Simulation summary

* BeCN2 [I-42d], P_N defect: r2SCAN with HSE06 band edges (remark: further charges may be stable) unpaired electron number in the q = +4 state 0.00, unpaired electron number in the q = +2 state 0.00, unpaired electron number in the q = +1 state 1, unpaired electron number in the q = 0 state 0.00, unpaired electron number in the q = -2 state 0.00
* Bi2Sr2O7 [Imma], V_Sr defect, multiplicity 4, Wyckoff letter c, fractional position 0.25, 0.25, 0.25: r2SCAN with HSE06 band edges unpaired electron number in the q = +3 state 1, unpaired electron number in the q = +2 state 2, unpaired electron number in the q = +1 state 1, unpaired electron number in the q = 0 state 0.00, unpaired electron number in the q = -2 state 0.00
* ordered Mg0.75Hg0.25Se [Pmn21], Hg_Mg defect, Wyck. 2a, frac. coords. 0 0.17 0: r2SCAN+rVV10 with HSE06 band edges unpaired electron number in the q = +1 state 1, unpaired electron number in the q = 0 state 0.00
* monoclinic gallium oxide, Ti_i defect: r2SCAN with HSE06 band edges (remark: further charges may be stable) unpaired electron number in the q = +4 state 0.00, unpaired electron number in the q = +3 state 1, unpaired electron number in the q = +2 state 0.00